r2SCAN gives Ag6InF12 (R-3) a Pugh's ratio B/G of 4.83, a P-wave velocity V_P of 3.83 km/s, a v_t of 1.54 km/s, an average sound velocity of 1.75 km/s, a Debye temperature θ_D of 212 K and a minimal lattice thermal conductivity (k_min) of 0.64 W m⁻¹ K⁻¹. r2SCAN predicts that SrZnO₂ (P3₁21) has a Pugh's ratio B/G of 3.12, a P-wave velocity V_P of 5.38 km/s, a v_t of 2.55 km/s, an average sound velocity of 2.87 km/s, a Debye temperature θ_D of 345 K and a minimal lattice thermal conductivity (k_min) of 0.95 W m⁻¹ K⁻¹. r2SCAN gives Ti₂CrNiRh₂Al₂ (P4̄m2) (remark: metallic, and in good metals electrons carry most of the heat) a Pugh's ratio B/G of 2.15, a P-wave velocity V_P of 6.29 km/s, a v_t of 3.37 km/s, an average sound velocity of 3.76 km/s, a Debye temperature θ_D of 469 K and a minimal lattice thermal conductivity (k_min) of 1.3 W m⁻¹ K⁻¹. r2SCAN gives FeRu₅Ga₄ (P4/mmm) (remark: metallic, and in good metals electrons carry most of the heat) a Pugh's ratio B/G of 2.14, a P-wave velocity V_P of 5.96 km/s, a v_t of 3.20 km/s, an average sound velocity of 3.57 km/s, a Debye temperature θ_D of 448 K and a minimal lattice thermal conductivity (k_min) of 1.2 W m⁻¹ K⁻¹.